Simulation summary

Within r²SCAN, Na₅Ti₂Si₂O₉(PO₄) (space group P-1) is found to have a formation enthalpy of -2.79 eV atom⁻¹.
Ag₂(ClO₄)(SCN) (space group C2/c) was studied in HSE, where its formation enthalpy equals 0.09 eV atom⁻¹.
SrAg₅In₂ (space group Immm) was studied in r²SCAN, where its formation enthalpy equals -0.15 eV atom⁻¹.
Mg₂B₂O (space group R-3m) was studied in r²SCAN, where its formation enthalpy equals -1.25 eV atom⁻¹.